DFT-r2SCAN run on lanthanum aluminum oxide La3AlO (Pm-3m, cubic) finished: average DOS within approximately ±0.2 eV of the Fermi level = 0.563 states/eV per atom, ħω_p (directional average) = 3.856 eV, direction-averaged ρλ = 18.74 10⁻¹⁶ Ω m²
r²SCAN+rVV10 with HSE06 band edges run on titanium aluminide (110) (P4/mmm)/Ba3P4(110) (Fdd2) (remark: this method failed a lab check: a barrier's change between two metals on one substrate) finished: Schottky barrier height for electrons = 0.390 eV, Schottky barrier height for holes = 0.680 eV
DFT-r2SCAN run on intermetallic Ni6Rh2Zn (C2/m, monoclinic) finished: 3d-projected local density of states at the Fermi level per eV per nickel atom = 0.88, 4d-projected local density of states at the Fermi level per eV per rhodium atom = 0.79, 3d-projected local density of states at the Fermi level per eV per zinc atom = 0.019
DFT-r2SCAN run on Cm2PN4 (Pnma, orthorhombic) finished: mean net Bader charge per curium atom = 1.99 e, average Bader charge of P = 3.57 e, average Bader charge of N = -1.89 e